Computed values

ordered Cs0.5Rb1.5AgBi (Pm, monoclinic) was studied in r2SCAN+rVV10, where its ΔE_f equals -0.39 eV/atom.